Simulation summary

Calculations on trigonal AlCNTa in P3m1, no. 156 with optB86b-vdW yield a cell volume V (Z = 1) of 50.28 Å³.
Calculations on tetragonal Se<sub>2</sub>Zn in P-42<sub>1</sub>m, no. 113 with r2SCAN+rVV10 yield a unit cell volume (Z = 2) of 144.4 Å³ and a volume per atom of 24.07 Å³.